Calculated properties

Cd2Sn2SSe3 (space group P3m1) by PBEsol -> cell volume 242.4 Å³, number of formula units Z 1
Lu3TiO6 (space group R-3, no. 148) by r2SCAN+U -> cell volume (hexagonal axes, Z = 6) 787.2 Å³, volume per atom 13.12 Å³
La3AsS3 (space group C2, no. 5) by r2SCAN+rVV10 -> cell volume 687.7 Å³, number of formula units Z 4
CsCl-type YRh by PBE -> cell volume (2 atoms) 40.48 Å³, volume per atom 20.24 Å³
SnGe2O6 (space group C222, no. 21) by rigid-ion Morse (force field) -> cell volume (Z = 2) 345.7 Å³
V2MoAu (space group P4/mmm) by PET-OMat-S (machine-learned potential) -> cell volume (Z = 1) 60.50 Å³
TaWRu (space group Amm2) by SevenNet-0 (machine-learned potential) -> cell volume 193.7 Å³, number of atoms in the cell 12
Zn2Ge2TeSe (space group Pm, no. 6) by MACE-MPA-0 (machine-learned potential) (remark: doubtful: it relaxed to a cell whose proportions differ from the given one's by over 8%) -> cell volume 141.1 Å³, number of formula units Z 1, volume per atom 23.51 Å³